| Crystal | Symmetry | Theory | Result |
|---|---|---|---|
| trigonal Al$_3$As$_2$Ga$_3$Sb$_4$ | P3m1, #156 | DFT (r2SCAN) | unit-cell volume (12 atoms) 326.4 Å³ |
| rhombohedral Li$_5$Sn$_2$ | R$\bar{3}$m, #166 | DFT (r2SCAN) | unit-cell volume (hexagonal axes, Z = 3) 379.7 Å³; volume per atom 18.08 Å³ |
| Au2Bi | Fd-3m | r2SCAN+D4 | unit-cell volume 511.0 Å³; number of formula units Z 8 |
| tetragonal SZr$_3$ | P4$_2$/n, #86 | DFT (r2SCAN) | unit-cell volume 617.9 Å³; number of formula units Z 8 |